Calculated properties

inverse spinel magnesium gallate (Imma, no. 74)
functional: HSE06 with spin-orbit coupling
density-of-states mass of the n side's electrons: 0.30 mₑ
calculated excess of its least direct gap over that gap: 0.00 eV